Computed values

Formula, Symmetry, Method, Magnetization M [μB per atom]
Fe₂Al, "I4₁/amd, #141", r²SCAN, 1.66
EuNiIn₄, "Cmcm, #63", r²SCAN, 0.00
Na₄GaNp₃S₈, "R-3m, #166", r²SCAN, 0.72
MnAuBr₆, "C2/m, #12", r2SCAN+U+rVV10, 0.00